First-principles data

When PbYMn2Te8 (No. 99) (wavelength: 633, thickness: 10) is calculated with r2SCAN+rVV10, the a* (+ red, − green) is 7, the colour coordinate b* is -20, the C* (CIE L*C*h) is 21, the solar-weighted absorptance of a planar surface is 47 %, the daylight transmittance at a film thickness of 10 nm is 65 % and the width of the photon-energy interval showing hyperbolic behaviour is 1.64 eV.